Calculated properties

According to r2SCAN with HSE06 band edges, a Zn monovacancy in tetragonal Zn2GaPN4 in I-4 (crystallographic site 2c, frac. coords. [0, 0.5, 0.25]) (remark: further charges may be stable) has an unpaired electron count at charge -1 of 1 and an unpaired electron count at charge -2 of 0.00.
At the r²SCAN level, monoclinic Hf4Ni2SbAs in Pm shows a 5d-projected electron count per Hf site in the occupied bands of 3.1, an occupied Hf 5d band centre relative to EF of -2.35 eV, a 3d-projected electron count per Ni site in the occupied bands of 8.8, an occupied Ni 3d band centre relative to EF of -2.45 eV, a 5s-projected electron count per Sb site in the occupied bands of 1.4 and an occupied Sb 5s band centre relative to EF of -10.70 eV.
At the r²SCAN level, tetragonal YNi2Al2 in P4/nmm shows an elastic constant C11 of 153 GPa, an elastic constant C12 of 83.5 GPa, an elastic constant C13 of 106 GPa, an elastic constant C33 of 137 GPa, an elastic constant C44 of 34.5 GPa and an elastic constant C66 of 29.2 GPa.
According to r2SCAN+rVV10, monoclinic Ir5Se8 in C2/m has a largest local moment of 0.30 Bohr magnetons, a magnetisation μ0M of 0.00 T, an absolute DOS spin polarization at EF of 0.00 % and a ferromagnetic stabilization energy relative to the lowest competing magnetic order of -22 meV per magnetic atom.
At the r2SCAN+rVV10 shifted to the HSE06 gap level, monoclinic YI2Cl in C2/m shows a photon energy at which the direct absorption coefficient reaches 1 μm⁻¹ of 4.10 eV, a calculated absorption onset relative to the band gap of 0.35 eV, a photon energy at which the direct absorption coefficient reaches 10 μm⁻¹ of 4.31 eV, a coefficient of direct absorption for 589 nm light of 0.00 per μm and a limiting efficiency of a 0.5-micrometre-thick solar cell based on the direct absorption spectrum of 0.0 %.
At the r2SCAN+rVV10 level, the cubic FeSi(110)/orthorhombic Rb2S3(100) interface shows an interfacial work of separation of 1.37 J/m^2, a smallest cross-interface atomic separation of 2.18 Å and an interface dipole of 0.942 eV.
At the r²SCAN level, trigonal BaThV2O8 in P-3m1 shows a 5p-projected electron count per Ba site in the occupied bands of 5.9, a centroid of the occupied Ba 5p PDOS (E_VBM = 0) of -10.18 eV, a 6d-projected electron count per Th site in the occupied bands of 1.3, a centroid of the occupied Th 6d PDOS (E_VBM = 0) of -2.68 eV, a 5f-projected electron count per Th site in the occupied bands of 0.7 and a centroid of the occupied Th 5f PDOS (E_VBM = 0) of -1.65 eV.
At the r²SCAN level, rhombohedral Ti2RhNiSb2 in R3m shows a density of states N(E) averaged over approximately EF ± 0.2 eV of 0.774 states/eV per atom.